DFT results

Q: What does r2SCAN give for neutral C_i in Zn4Ag8La in C2/m (calculated in a cell of 26 atoms)?
A: The average DOS within approximately ±0.4 eV of the Fermi level is 0.342 states/eV per atom.